According to AM05, In₅GaP₆ (space group P-4m2, No. 115) has a calculated energy gap of 0.66 eV.

According to DFT (r2SCAN), ordered Hg₀.₅Cd₀.₅CO₃ (space group C2/c, No. 15) has an energy above the convex hull of 26 meV/atom, a cohesive energy of 4.62 eV atom⁻¹, a density ρ of 5.93 g/cm^3 and a ΔE_f with SOC of -1.233 eV atom⁻¹.

According to DFT (r2SCAN), VGaAl (space group I4/mmm, No. 139) has an electric field gradient (EFG) V_zz at vanadium nuclei of 1.79 ×10²¹ V/m², a V quadrupolar asymmetry parameter η_Q of 0.30, an absolute value of the nuclear quadrupole coupling constant of vanadium of 2.25 MHz, a V NQR frequency ν_NQR (highest line) of 0.478 MHz, an electric field gradient (EFG) V_zz at gallium nuclei of -5.32 ×10²¹ V/m² and a Ga quadrupolar asymmetry parameter η_Q of 0.00.

At the r²SCAN+rVV10 level, CsGdCdS₃ (space group Cmcm, No. 63) shows an effective mass of holes in the b direction of 1.5 m_e, an a-axis hole mass m_h,a of 1.8 m_e and a hole eff. mass (c direction) of 3.5 m_e.

According to DFT (r2SCAN), the Sr–Y exchange defect in Sr₆YAl(BO₃)₆ (space group R-3, No. 148) (charge: 0) has an E_f (close antisite pair) of 0.89 eV.

At the DFT (r2SCAN) level, MgPd₂ (space group I4/mmm, No. 139) shows an Im ε_inter at ħω = 0.5 eV of 11, an Im ε_inter at ħω = 0.75 eV of 8.3, an Im ε_inter at ħω = 1 eV of 15, an Im ε_inter at ħω = 1.25 eV of 15, an Im ε_inter at ħω = 1.5 eV of 14 and an Im ε_inter at ħω = 2 eV of 12.

According to r²SCAN with spin–orbit coupling, hole carriers in Cs₂CdFe(CN)₆ (space group Fm-3m, No. 225) (remark: The holes are so heavy that they may hop rather than move in bands, which the calculation assumes) has a S (600 K, doping 1e+18 cm⁻³) of 799 μV/K, a S (600 K, doping 1e+19 cm⁻³) of 601 μV/K, a S (600 K, doping 1e+20 cm⁻³) of 402 μV/K and a S (600 K, doping 1e+21 cm⁻³) of 202 μV/K.

At the hybrid DFT (HSE06) level, GaGeBr₃ (space group Cmcm, No. 63) shows a calculated direct band gap of 2.67 eV and a calculated band gap with SOC of 2.42 eV.

According to HSE06 with spin–orbit coupling, electrons as charge carriers in Bi₂O₂S (space group I4/mmm, No. 139) has a S (900 K, doping 1e+18 cm⁻³) of -463 μV/K, a S (900 K, doping 1e+19 cm⁻³) of -274 μV/K and a S (900 K, doping 1e+20 cm⁻³) of -129 μV/K.

At the r²SCAN with HSE06 band edges level, an aluminum monovacancy (V_Al) in rhombohedral Al₄C₃ (crystallographic site 6c, frac. coords. [0, 0, 0.29]) shows a zero-phonon line energy E_ZPL for capture of a hole by the defect with charge -3 of 1.67 eV, a relaxation energy for hole capture in charge state -3 of 0.42 eV, an average phonon energy ⟨ħω⟩ for hole trapping at a defect of charge -3 of 67 meV, a lower-bound Huang-Rhys factor for capture of a hole by the defect with charge -3 of 6.3, a classical energy barrier for hole capture by multiphonon emission at charge -3 of 0.93 eV and a peak emission energy E_em for hole capture at charge -3 (if radiative) of 1.25 eV.

According to DFT (r2SCAN), La₂RuAgZn (space group P2₁/m, No. 11) has a bare Drude plasma energy of 2.94 eV, a lowest of the three principal unscreened plasma energies of 2.51 eV, an energy of the lowest-lying plasmon of 11.84 eV, a LSPR quality factor −ε′/ε″ (λ = 633 nm) of 0.08, a solar absorptance α_s (opaque) of 40 % and a luminous transmittance of a 10 nm thick film of 21 %.

At the PET-OMat-S (machine-learned potential) level, ScHfZr₃ (space group Cm, No. 8) shows a lowest q = 0 optical phonon frequency ν_opt (minus sign if imaginary) of 84.66 cm⁻¹.